First-principles data

Crystal; Symmetry; Theory; Volume of the conventional unit cell [Å³]; Number of formula units Z
Ca2Au5Al2; P4/mmm; SG4; 177.9; 1